Zn2SeS (space group P3m1), holes | HSE06 with spin–orbit coupling | maximum S²σ/τ at 300 K 5.5 ×10¹⁰ W/(m K² s) | maximum S²σ/τ at 600 K 17 ×10¹⁰ W/(m K² s) | maximum S²σ/τ at 900 K 34 ×10¹⁰ W/(m K² s)
Pd5SnSi (space group P4/mmm, No. 123), free carriers (electrons) | r²SCAN with spin–orbit coupling (remark: The undoped crystal's own electrons and holes change the coefficient by 10 μV/K or more up to 10²¹ per cm³ at 300 K, up to 10²¹ at 600 K and up to 10²¹ at 900 K, and the second set's often at heavier doping and lower temperature too. Those values, of which some even have their sign reversed, hang on the overlap, and on giving electrons and holes the same relaxation time) | maximum S²σ/τ at 300 K 0.033 ×10¹⁰ W/(m K² s) | maximum S²σ/τ at 600 K 0.11 ×10¹⁰ W/(m K² s) | maximum S²σ/τ at 900 K 0.38 ×10¹⁰ W/(m K² s)
ZnGa2Se2S2 (space group C2, No. 5), free holes | HSE06 with spin–orbit coupling | maximum PF/τ at 300 K with a Seebeck coefficient of at least 100 μV/K in magnitude 9.0 ×10¹⁰ W/(m K² s)
BaAlTaO5 (space group C2/c, No. 15), free holes | HSE06 with spin–orbit coupling | maximum S²σ/τ at 300 K 22 ×10¹⁰ W/(m K² s) | maximum S²σ/τ at 600 K 33 ×10¹⁰ W/(m K² s) | maximum S²σ/τ at 900 K 36 ×10¹⁰ W/(m K² s)
Sr2YSbO6 (space group P21/c), holes | HSE06 with spin–orbit coupling (remark: The holes are so heavy that they may hop rather than move in bands, which the calculation assumes) | maximum S²σ/τ at 300 K 16 ×10¹⁰ W/(m K² s) | maximum S²σ/τ at 600 K 20 ×10¹⁰ W/(m K² s)
ZnInAlTeSe3 (space group P1, No. 1), free carriers (electrons) | HSE06 with spin–orbit coupling | maximum PF/τ at 300 K with a Seebeck coefficient of at least 100 μV/K in magnitude 1.7 ×10¹⁰ W/(m K² s) | maximum PF/τ at 600 K with a Seebeck coefficient of at least 100 μV/K in magnitude 5.2 ×10¹⁰ W/(m K² s)
cubic boron monophosphide, free holes | HSE06 with spin–orbit coupling | maximum S²σ/τ at 300 K 14 ×10¹⁰ W/(m K² s) | maximum S²σ/τ at 600 K 41 ×10¹⁰ W/(m K² s) | maximum S²σ/τ at 900 K 73 ×10¹⁰ W/(m K² s)
PdGeS3 (space group C2/m, No. 12), free holes | r²SCAN with spin–orbit coupling (remark: The undoped crystal's own electrons and holes change the coefficient by 10 μV/K or more up to 10¹⁸ per cm³ at 900 K, and the second set's often at heavier doping and lower temperature too. Those values hang on the gap, and on giving electrons and holes the same relaxation time. r2SCAN usually makes a gap too narrow) | maximum S²σ/τ at 600 K 19 ×10¹⁰ W/(m K² s)
barite-type perchlorate of potash, free carriers (electrons) | r²SCAN with spin–orbit coupling | maximum S²σ/τ at 300 K 3.2 ×10¹⁰ W/(m K² s) | maximum S²σ/τ at 600 K 8.8 ×10¹⁰ W/(m K² s) | maximum S²σ/τ at 900 K 16 ×10¹⁰ W/(m K² s)
Al5P3S3 (space group Pmm2, No. 25), free carriers (electrons) | HSE06 with spin–orbit coupling | maximum S²σ/τ at 300 K 7.2 ×10¹⁰ W/(m K² s) | maximum S²σ/τ at 600 K 22 ×10¹⁰ W/(m K² s) | maximum S²σ/τ at 900 K 38 ×10¹⁰ W/(m K² s)
AuCdSb (space group F-43m), electrons | r²SCAN with spin–orbit coupling (remark: The undoped crystal's own electrons and holes change the coefficient by 10 μV/K or more up to 10²¹ per cm³ at 300 K, up to 10²¹ at 600 K and up to 10²¹ at 900 K, and the second set's often at heavier doping and lower temperature too. Those values, of which some even have their sign reversed, hang on the overlap, and on giving electrons and holes the same relaxation time. r2SCAN can close a real gap. HSE06 gives these bands no gap) | maximum S²σ/τ at 300 K 0.14 ×10¹⁰ W/(m K² s) | maximum S²σ/τ at 600 K 0.29 ×10¹⁰ W/(m K² s) | maximum S²σ/τ at 900 K 0.65 ×10¹⁰ W/(m K² s)
Ba3Al2P4 (space group C2/c, No. 15), free carriers (electrons) | HSE06 with spin–orbit coupling | maximum PF/τ at 300 K with a Seebeck coefficient of at least 100 μV/K in magnitude 8.7 ×10¹⁰ W/(m K² s)
Pb2SiO4 (dilead silicate) (space group P-1, No. 2), free carriers (electrons) | r²SCAN with spin–orbit coupling | maximum S²σ/τ at 300 K 12 ×10¹⁰ W/(m K² s) | maximum S²σ/τ at 600 K 26 ×10¹⁰ W/(m K² s) | maximum S²σ/τ at 900 K 35 ×10¹⁰ W/(m K² s)
Pb3O4 (trilead tetraoxide) (space group Pbam, No. 55), free holes | r²SCAN with spin–orbit coupling | maximum S²σ/τ at 300 K 3.4 ×10¹⁰ W/(m K² s) | maximum S²σ/τ at 600 K 12 ×10¹⁰ W/(m K² s) | maximum S²σ/τ at 900 K 21 ×10¹⁰ W/(m K² s)
Ga2TiO5 (space group P21), electrons | HSE06 with spin–orbit coupling | maximum S²σ/τ at 300 K 5.5 ×10¹⁰ W/(m K² s) | maximum S²σ/τ at 600 K 9.5 ×10¹⁰ W/(m K² s) | maximum S²σ/τ at 900 K 11 ×10¹⁰ W/(m K² s)
sodalite-type Sr4Al6O12S, free carriers (electrons) | HSE06 with spin–orbit coupling | maximum S²σ/τ at 300 K 2.7 ×10¹⁰ W/(m K² s) | maximum S²σ/τ at 600 K 7.6 ×10¹⁰ W/(m K² s) | maximum S²σ/τ at 900 K 14 ×10¹⁰ W/(m K² s)
Na4P2S6 (sodium hexathiohypodiphosphate) (space group C2/m, No. 12), free carriers (electrons) | HSE06 with spin–orbit coupling | maximum S²σ/τ at 300 K 5.2 ×10¹⁰ W/(m K² s) | maximum S²σ/τ at 600 K 15 ×10¹⁰ W/(m K² s) | maximum S²σ/τ at 900 K 23 ×10¹⁰ W/(m K² s)
Mg6ZrO8 (space group Fm-3m, No. 225), free holes | r²SCAN with spin–orbit coupling | maximum S²σ/τ at 300 K 37 ×10¹⁰ W/(m K² s) | maximum S²σ/τ at 600 K 49 ×10¹⁰ W/(m K² s) | maximum S²σ/τ at 900 K 50 ×10¹⁰ W/(m K² s)
Ho2O2S (holmium oxysulfide) (space group P-3m1, No. 164), free holes | r²SCAN with spin–orbit coupling | maximum PF/τ at 300 K with a Seebeck coefficient of at least 100 μV/K in magnitude 11 ×10¹⁰ W/(m K² s)
Sb2Te2S (space group R-3m, No. 166), free carriers (electrons) | r²SCAN with spin–orbit coupling (remark: The undoped crystal's own electrons and holes change the coefficient by 10 μV/K or more up to 10¹⁸ per cm³ at 300 K, up to 10¹⁹ at 600 K and up to 10¹⁹ at 900 K, and the second set's often at heavier doping and lower temperature too. Those values hang on the gap, and on giving electrons and holes the same relaxation time. r2SCAN usually makes a gap too narrow. HSE06 gives these bands a gap of 0.15 eV) | maximum PF/τ at 300 K with a Seebeck coefficient of at least 100 μV/K in magnitude 1.5 ×10¹⁰ W/(m K² s) | maximum PF/τ at 600 K with a Seebeck coefficient of at least 100 μV/K in magnitude 11 ×10¹⁰ W/(m K² s)
stannite Cu2ZnSiS4 (space group I-42m), electrons | HSE06 with spin–orbit coupling | maximum S²σ/τ at 300 K 6.1 ×10¹⁰ W/(m K² s) | maximum S²σ/τ at 600 K 28 ×10¹⁰ W/(m K² s) | maximum S²σ/τ at 900 K 65 ×10¹⁰ W/(m K² s)
Sr2ZnSbN (space group P21/m), electrons | r²SCAN with spin–orbit coupling (remark: The undoped crystal's own electrons and holes change the coefficient by 10 μV/K or more up to 10¹⁸ per cm³ at 600 K and up to 10¹⁹ at 900 K, and the second set's often at heavier doping and lower temperature too. Those values, of which some even have their sign reversed, hang on the gap, and on giving electrons and holes the same relaxation time. r2SCAN usually makes a gap too narrow. HSE06 gives these bands a gap of 1.00 eV) | maximum S²σ/τ at 300 K 14 ×10¹⁰ W/(m K² s) | maximum S²σ/τ at 600 K 31 ×10¹⁰ W/(m K² s) | maximum S²σ/τ at 900 K 43 ×10¹⁰ W/(m K² s)
CaVF7 (space group P21/m, No. 11), free holes | r²SCAN with spin–orbit coupling (remark: The holes are so heavy that they may hop rather than move in bands, which the calculation assumes) | maximum S²σ/τ at 300 K 9.4 ×10¹⁰ W/(m K² s) | maximum S²σ/τ at 600 K 9.8 ×10¹⁰ W/(m K² s) | maximum S²σ/τ at 900 K 8.8 ×10¹⁰ W/(m K² s)
glaserite-type K3HoV2O8, free carriers (electrons) | r²SCAN with spin–orbit coupling | maximum S²σ/τ at 300 K 9.4 ×10¹⁰ W/(m K² s) | maximum S²σ/τ at 600 K 21 ×10¹⁰ W/(m K² s) | maximum S²σ/τ at 900 K 27 ×10¹⁰ W/(m K² s)